| crystal | space group | system | functional | remark | result |
|---|---|---|---|---|---|
| monoclinic TlF5 | Cm, No. 8 | - | r2SCAN+rVV10 | - | closest F–F contact distance 1.41 angstrom; shortest Tl–F bond length 2.18 angstrom |
| ZnAl2Te4 | I-4 | (110) surface, ending in half a plane of AlTe2 over Te, from the bulk band edges | HSE06 | - | surface IP 6.2 eV |
| cubic AgV4Te8 | F-43m, No. 216 | - | r2SCAN+rVV10 | - | net magnetization 0.5 μB per atom |
| a-HfSiO4–crystalline Cu interface | - | - | r2SCAN with HSE06 band edges | a learned potential made the glass; doubtful | Schottky barrier height for holes 4.018 eV |
| trigonal AuPbAs | P3m1, No. 156 | - | LDA | - | mean density of states in a window of roughly ±0.2 eV centred on EF 0.205 states/eV per atom |
| orthorhombic LaCu5In7 | Imm2, No. 44 | - | r2SCAN | - | shortest Cu–In bond length 2.69 angstrom; closest Cu–Cu contact distance 2.71 angstrom; closest In–In contact distance 2.96 angstrom; shortest La–In bond length 3.19 angstrom |
| monoclinic La4BiSb2P | P2/m, No. 10 | - | r2SCAN+rVV10 | - | band center ε_6p − EF of occupied Bi states -1.61 eV; number of electrons in occupied 5s states per Sb atom 1.5; band center ε_5s − EF of occupied Sb states -8.40 eV; number of electrons in occupied 5p states per Sb atom 3.8; band center ε_5p − EF of occupied Sb states -1.59 eV; number of electrons in occupied 3p states per P atom 4.0 |
| TaVO5(101)/WSe2(0001) interface | - | - | r2SCAN+rVV10 with HSE06 band edges | - | valence band offset ΔEv (positive if lower in WSe2) -3.46 eV; conduction band offset ΔEc (positive if lower in WSe2) -1.38 eV |
| hexagonal PuPtIn | P-62m, No. 189 | - | r2SCAN | - | partial DOS of Pu 6d states at EF per eV and Pu atom 0.56; partial DOS of Pu 5f states at EF per eV and Pu atom 1.54; partial DOS of Pt 5d states at EF per eV and Pt atom 0.16; partial DOS of In 5s states at EF per eV and In atom 0.031; partial DOS of In 5p states at EF per eV and In atom 0.45 |
| monoclinic NaAsS2 | P2_1/c, No. 14 | - | r2SCAN+rVV10 | - | average LO phonon energy 34 meV; static dielectric constant used in the polaron calculation 8.9 |
| tetragonal Y2Pd2In | P4/mbm, No. 127 | - | PBEsol | - | B0 95 GPa |
| KTaSiS5 | P-1 | - | r2SCAN | - | ∂Eg/∂p -92.0 meV/GPa; computed dE_g/d ln V 1.56 eV; computed rate of change of the minimum vertical gap with the natural logarithm of volume 2.24 eV; bulk modulus −V(∂P/∂V) 17.0 GPa |